Computed values

We ran r²SCAN with HSE06 band edges on Nb-site Ti in AlBaNbO$_5$ in C2/c, monoclinic (remark: further charges may be stable) and found that its transition level below conduction band (+2/+1) is 3.50 eV.
When a N self-interstitial in AlGaN$_2$ in Pmc2$_1$, orthorhombic is calculated with r²SCAN with HSE06 band edges (remark: further charges may be stable), the transition level below conduction band (+3/+2) is 4.19 eV, the transition level below conduction band (+2/+1) is 3.95 eV, the transition level above valence band (+1/0) is 2.31 eV and the transition level below conduction band (+1/0) is 2.07 eV.